Calculated properties

- beta-TeO3, +1.6% biaxial strain in the (10-10) plane: r2SCAN lowest zone-center optical phonon frequency (negative if imaginary) 214.3 cm-1, one-third of the trace of the high-frequency dielectric tensor 4.659, n∞ (orientational average) 2.159